Computed values

La2RhSn4 (space group P-1); r²SCAN; volume of the conventional unit cell: 377.2 Å³; number of formula units Z: 2
ordered AlAs<sub>0.75</sub>P<sub>0.25</sub> (space group #156); GGA-PBEsol; volume of the conventional unit cell: 178.2 Å³; number of atoms in the cell: 8; volume per atom: 22.28 Å³
RbMgAuTe2 (space group I-4m2); HSE; volume of the conventional unit cell: 315.9 Å³; number of formula units Z: 2
Ba2BiTaO6 (space group R-3); GGA-PBEsol; volume of the conventional unit cell (hexagonal axes, 30 atoms): 466.3 Å³; volume per atom: 15.54 Å³
SnGe4Te5 (space group Cm); GGA-PBEsol; volume of the conventional unit cell: 539.3 Å³; number of formula units Z: 2
GdMg4Ag5 (space group P4/m); r²SCAN; volume of the conventional unit cell: 193.9 Å³; number of atoms in the cell: 10
SrLi<sub>2</sub>SiTe<sub>4</sub> (space group #121); r²SCAN; volume of the conventional unit cell (Z = 2): 483.9 Å³; volume per atom: 30.25 Å³
C12H20N2O2 (space group P-1); r2SCAN+rVV10; volume of the conventional unit cell: 581.8 Å³; number of atoms in the cell: 72
RbOH·2H<sub>2</sub>O (space group #99); r²SCAN; volume of the conventional unit cell (Z = 1): 88.65 Å³; volume per atom: 9.850 Å³
Sc<sub>2</sub>AlInN<sub>4</sub> (space group #65); SCAN; volume of the conventional unit cell (16 atoms): 175.2 Å³
Ti<sub>3</sub>Co<sub>5</sub> (space group #65); GGA-PBEsol; volume of the conventional unit cell: 187.6 Å³; number of formula units Z: 2
Au<sub>2</sub>Ag (space group #194); EAM (force field); volume of the conventional unit cell: 103.2 Å³; number of atoms in the cell: 6
MgTiO<sub>3</sub> (space group #99); GGA-PBEsol; volume of the conventional unit cell (Z = 1): 61.20 Å³
V8MnAl (space group P4/m); r²SCAN; volume of the conventional unit cell (10 atoms): 136.8 Å³
NaTl<sub>2</sub>PaTe<sub>4</sub> (space group #10); r2SCAN+rVV10; volume of the conventional unit cell: 274.7 Å³; number of atoms in the cell: 8
Au<sub>2</sub>ZrAl (space group #225); r²SCAN; volume of the conventional unit cell: 289.0 Å³; number of formula units Z: 4; volume per atom: 18.06 Å³
Mg2B3 (space group C2/m); HSE (remark: doubtful: the cell's symmetry or starting geometry may have kept it from a lower structure); volume of the conventional unit cell (10 atoms): 135.7 Å³
HfSi<sub>2</sub>C<sub>3</sub> (space group #25); r²SCAN; volume of the conventional unit cell (12 atoms): 145.3 Å³; volume per atom: 12.11 Å³
AlB<sub>5</sub>As<sub>6</sub> (space group #189); PBE+D3(BJ); volume of the conventional unit cell (Z = 1): 222.0 Å³
ordered Hf<sub>0.5</sub>Ti<sub>0.5</sub>O<sub>2</sub> (space group #88); PET-OMat-S (machine-learned potential); volume of the conventional unit cell (24 atoms): 259.3 Å³
Zr<sub>4</sub>CoIr (space group #97); PET-OMat-S (machine-learned potential); volume of the conventional unit cell (12 atoms): 234.2 Å³; volume per atom: 19.51 Å³
RbZrBr<sub>3</sub> (space group #194); r²SCAN; volume of the conventional unit cell (Z = 2): 317.7 Å³
YCo12B6 (space group R-3m); r²SCAN; volume of the conventional unit cell (hexagonal axes, 57 atoms): 556.3 Å³
Tl<sub>2</sub>ZnSnS<sub>4</sub> (space group #121); r2SCAN+rVV10; volume of the conventional unit cell: 388.5 Å³; number of atoms in the cell: 16; volume per atom: 24.28 Å³